Q: What does HSE12s+SOC give for WS2O (space group No. 191) (remark: doubtful: the cell and its end members may not have kept one structure)?
A: The alloy formation enthalpy from the P6/mmm parent compounds WO3 and WS3 is 10.57 meV per atom.